| crystal | space group | functional | remark | total magnetic moment [μB/formula unit] |
|---|---|---|---|---|
| NbOs | P4/mmm | r2SCAN | - | 0.00 |
| Tm3Pt | Pnma | r2SCAN | 4f moments left out; the magnetic order is undecided | 0.42 |
| zirconium aluminum carbide ZrAl₈C₇ | R3̄m | r²SCAN+rVV10 | - | 0.00 |
| tistarite (titanium(III) oxide) | - | r²SCAN+rVV10 | - | 0.00 |